With r²SCAN, we obtain for ordered Mg0.4Zn0.6Se0.2S0.8 (I-4m2) a gap slope with pressure of 65.0 meV/GPa, a calculated gap slope with log volume of -4.39 eV, a calculated least direct gap slope with log volume of -4.39 eV and a hydrostatic bulk modulus of 67.6 GPa.
Calculations on Mo3S4Se2 (Cm) (pressurized to 4 GPa) with rev-vdW-DF2 yield a volume of 17 Å³/atom.
With r2SCAN + spin-orbit coupling, we obtain for holes in YRh3Si2 (Imma) (remark: The undoped crystal's own electrons and holes change the coefficient by 10 μV/K or more up to 10²¹ per cm³ at 300 K, up to 10²¹ at 600 K and up to 10²¹ at 900 K, and the second set's often at heavier doping and lower temperature too. Those values hang on the overlap, and on giving electrons and holes the same relaxation time) a Seebeck coefficient at 900 K (doping 1e+18 per cm³) of 15 μV/K, a Seebeck coefficient at 900 K (doping 1e+19 per cm³) of 15 μV/K, a Seebeck coefficient at 900 K (doping 1e+20 per cm³) of 15 μV/K and a Seebeck coefficient at 900 K (doping 1e+21 per cm³) of 20 μV/K.
Calculations on Pmmn RuB2(100) on P42/mnm MgH2(100), fit 2 with r2SCAN+rVV10 (remark: this method failed a lab check: work of separation) yield a work of separation of 2.29 J/m².